According to r2SCAN+rVV10 with HSE06 band edges, a N_S center in rhombohedral Al2MgS4 [R-3m] (6c site (0, 0, 0.12)) (remark: further charges may be stable) has a number of singly occupied orbitals in the 0 charge state of 1 and a number of singly occupied orbitals in the -1 charge state of 0.00.
At the SevenNet-0 (machine-learned potential) level, tetragonal FeIr3Zr4 [I4/mmm] shows a ΔEf of -0.66 eV atom⁻¹.
According to r2SCAN+U, beta-NaO3V [Pnma] has a modulus of elasticity in shear of 22 GPa and a Young's modulus E of 58 GPa.
At the DFT-r2SCAN level, monoclinic AuGeSr2 [P21/m] shows a real part ε1 of the complex permittivity for 633 nm light of -3.4 and a dielectric loss factor ε″ at 633 nm wavelength of 15.